Computed values

CoZnTe₂ (P3̄m1, no. 164) / AM05 / cell volume 78.08 Å³ / number of atoms in the cell 4
As₂Se₂S (Cmc2₁, no. 36) / HSE06+D3 / cell volume 497.0 Å³ / number of formula units Z 4
Nd₂Fe₄Al₃C₃ (Cmcm, no. 63) / DFT (PBE) / cell volume 664.3 Å³ / number of atoms in the cell 48 / volume per atom 13.84 Å³
SrVSbO₆ (P3̄1c, no. 163) / r2SCAN meta-GGA / cell volume 246.4 Å³ / number of formula units Z 2